According to HSE06 + spin-orbit coupling, CB electrons in monoclinic Sr$_{3}$SeO$_{6}$ [P2$_{1}$/c] has a maximum S²σ/τ at 300 K of 11 ×10¹⁰ W/(m K² s), a maximum S²σ/τ at 600 K of 32 ×10¹⁰ W/(m K² s) and a maximum S²σ/τ at 900 K of 50 ×10¹⁰ W/(m K² s). According to DFT (PBEsol), monoclinic CuZr$_{2}$ [C2/m] (pressure: 7.5 GPa) has a min. optical phonon freq. at Γ (imag. as negative) of 94.79 cm⁻¹. At the r2SCAN meta-GGA level, monoclinic Sr$_{2}$(CN$_{2}$)ICl [Cm] shows a heat of formation of -1.60 eV per atom. According to r2SCAN meta-GGA, monoclinic Mg$_{3}$Cu$_{7}$Si$_{4}$ [C2/m] has a Cu 3d electron count per atom (filled states) of 9.7, an occupied Cu 3d band centre relative to E$_{F}$ of -3.79 eV, a Si 3p electron count per atom (filled states) of 3.7 and an occupied Si 3p band centre relative to E$_{F}$ of -3.68 eV. According to r2SCAN meta-GGA, monoclinic La$_{2}$Y$_{3}$Ga$_{4}$ [P2$_{1}$/c] (remark: metallic, and in good metals electrons carry most of the heat) has a ratio of bulk modulus to shear modulus of 1.73, a longitudinal speed of sound of 4.32 km/s, a shear wave velocity of 2.47 km/s, a mean acoustic wave velocity of 2.74 km/s, a Debye temp. of 273 K and a lower limit of lattice thermal conductivity of 0.58 W/m·K. At the r²SCAN+U+rVV10 level, monoclinic RbCrCl$_{3}$ [C2/c] shows a ratio of bulk modulus to shear modulus of 2.44, a longitudinal speed of sound of 3.15 km/s, a shear wave velocity of 1.62 km/s, a mean acoustic wave velocity of 1.82 km/s, a Debye temp. of 183 K and a lower limit of lattice thermal conductivity of 0.41 W/m·K. According to r²SCAN+rVV10, a Nb$_{2}$Se$_{3}$ (10-1) [P2$_{1}$/m]/CdS (10-10) [P6$_{3}$mc] junction has a minimum interfacial distance of 2.90 angstrom and an interfacial dipole energy of -0.46 eV. According to r2SCAN meta-GGA, tetragonal Y$_{2}$CuZn$_{7}$ [P-4m2] has a L* (CIELAB colour) of 82, an a* of 7, a yellowness (b*) of 24 and a CIELAB chroma C* of 25. At the r2SCAN meta-GGA level, SrAgAs [P63/mmc] shows a mean on-site force constant Φ$_{ii}$ of Sr of 59 N/m, a mean on-site force constant Φ$_{ii}$ of Ag of 70 N/m and a mean on-site force constant Φ$_{ii}$ of As of 96 N/m. According to r2SCAN meta-GGA, orthorhombic PtSi$_{2}$ [Pnnm] has a temperature coefficient of resistivity at 300 K of 0.38 % per K, an electrical resistivity at 77 K of 3.8 μΩ-cm, a 8 nm wire resistivity at 300 K along the best of three axes of 27 μΩ-cm, an electronic mean free path λ at T = 300 K weighted by contribution to the current of 7.6 nm, a Drude relaxation time at 300 K of 11 fs and an electronic thermal conductivity from the Wiedemann–Franz law at 300 K of 27 W/m·K. According to r²SCAN+rVV10, hexagonal trisodium bismuthide [P6$_{3}$/mmc] has a V$_{zz}$(Bi) of 5.90 ×10²¹ V/m², an EFG asymmetry (Bi) of 0.00, a magnitude of the Bi quadrupole coupling constant of 60.3 MHz and a max. NQR freq. (Bi) of 10.0 MHz. At the r2SCAN meta-GGA level, tetragonal PtAg$_{3}$Au$_{4}$ [I4/mmm] shows a real permittivity ε′ at 633 nm of -9.9 and an imaginary part of the dielectric function at 633 nm of 11.